Simulation summary

Hf4Zr6AlVN12 [C2]; PBEsol; unit cell volume (Z = 2): 537.6 Å³; volume per atom: 11.20 Å³
ScMgRuSb [F-43m]; r2SCAN; unit cell volume (Z = 4): 279.5 Å³
Ga-III [I4/mmm]; MACE-MPA-0 (machine-learned potential); volume of the unit cell: 37.67 Å³; number of atoms in the cell: 2; volume per atom: 18.84 Å³
IrRh [P4/mmm]; PET-OMAD-S (machine-learned potential); cell volume (2 atoms): 27.53 Å³
Zr2TaVN4 [P3m1]; r2SCAN; unit cell volume (Z = 1): 86.44 Å³
Ga3PAs2 [P3m1]; MACE-MPA-0 (machine-learned potential); unit cell volume (12 atoms): 273.1 Å³; volume per atom: 22.76 Å³
rhombohedral barium titanate; N12; unit-cell volume (hexagonal axes): 191.4 Å³; number of atoms in the cell: 15
Cs2PdF6 [P-3m1]; PET-MAD-S 1.6 (machine-learned potential); cell volume (Z = 1): 165.7 Å³; volume per atom: 18.41 Å³
titanium diselenide (TiSe2) [R-3m]; rev-vdW-DF2; unit cell volume (hexagonal axes): 201.7 Å³; number of atoms in the cell: 9; volume per atom: 22.41 Å³
H-phase Ti2CS; PBEsol, at 300 K with vibrations, on the crystal relaxed again in that; cell volume (Z = 2): 97.68 Å³; volume per atom: 12.21 Å³
VWRhPd [Pmmm]; PBEsol; unit cell volume: 55.92 Å³; number of atoms in the cell: 4
Heusler Co2TiAl [Fm-3m]; revPBE; conventional cell volume: 201.9 Å³; number of atoms in the cell: 16
LuLa3O [Pm-3m]; MACE-MPA-0 (machine-learned potential); unit cell volume: 138.4 Å³; number of atoms in the cell: 5
MoReTe4 [P-6m2]; rev-vdW-DF2; conventional cell volume (Z = 1): 153.0 Å³
NbWSi4 [C2/m]; PBEsol; cell volume V: 167.1 Å³; number of atoms in the cell: 12
Cs2HfTe3 [Cmcm]; r2SCAN; cell volume: 1093 Å³; number of formula units Z: 4
D022 NbAl3 [I4/mmm]; MACE-MPA-0 (machine-learned potential); unit cell volume (8 atoms): 123.8 Å³
NO2Br [Pnma]; HSE06+D3; conventional cell volume: 318.6 Å³; number of atoms in the cell: 16
fcc calcium [Fm-3m]; PBE0; volume of the conventional unit cell: 174.8 Å³; number of atoms in the cell: 4
magnesium telluride (MgTe) [P63mc]; MACE-MPA-0+D3(BJ) (machine-learned potential); unit-cell volume (8 atoms): 263.3 Å³; volume per atom: 32.91 Å³
Fr2NaCrCl6 [Fm-3m]; r²SCAN+U+rVV10; unit cell volume: 1094 Å³; number of formula units Z: 4
cubic Laves phase CaAl2; LAK; unit cell volume (Z = 8): 506.6 Å³
zinc-blende boron phosphide [F-43m]; r2SCAN; volume of the conventional unit cell: 93.36 Å³; number of atoms in the cell: 8
NiCuAl [P3m1]; PET-OMat-S (machine-learned potential); volume of the unit cell: 74.27 Å³; number of atoms in the cell: 6